First-principles data

crystal & symmetry & case & method & remark & result \\
\hline
Cu$_{4}$TiTe$_{4}$ & I-42m & - & r2SCAN + spin-orbit coupling & The undoped crystal's own electrons and holes change the coefficient by 10 μV/K or more up to 10¹⁹ per cm³ at 900 K, and the second set's often at heavier doping and lower temperature too. Those values hang on the gap, and on giving electrons and holes the same relaxation time. r2SCAN usually makes a gap too narrow. HSE06 gives these bands a gap of 1.47 eV & electrical conductivity per relaxation time σ/τ of the undoped material at 600 K 0.00065 ×10¹⁸ per Ω m s; electrical conductivity per relaxation time σ/τ of the undoped material at 900 K 0.030 ×10¹⁸ per Ω m s \\
Ca$_{2}$AlSbO$_{6}$ & P2$_{1}$/c & (0 0 1) slab, top layer Ca$_{2}$O$_{2}$, then 2 O, from the bulk band edges & HSE06 hybrid DFT & - & surface electron affinity (EA) 0.4 eV \\
PbTe$_{3}$ & I4/mmm & - & r2SCAN+rVV10 & - & Pb 6s partial density of states at the Fermi level per eV per Pb atom 0.028; Pb 6p partial density of states at the Fermi level per eV per Pb atom 0.21; Te 5s partial density of states at the Fermi level per eV per Te atom 0.025; Te 5p partial density of states at the Fermi level per eV per Te atom 0.42 \\
LaAuBi$_{2}$ & I4/mmm & - & r2SCAN+rVV10 & - & intensity reflection coefficient at 450 nm 60 %; intensity reflection coefficient at 550 nm 61 %; intensity reflection coefficient at 633 nm 61 %; intensity reflection coefficient at 650 nm 60 % \\